compound, space group, case, theory, result
intermetallic La2Fe5Co12, "R-3m, #166", -, DFT (r2SCAN), ΔE_hull 126 meV/atom; cohesive energy E_c 4.63 eV per atom; D(E_F) 0.81 per eV per atom; γ_bare 36.1 mJ/(mol K²); crystallographic density D_x 8.16 g/cm3
Ti5MoN6, P-62m, on the lattice of W5MoN6, PBEsol+DMFT, γ 38.80 mJ/(mol K²)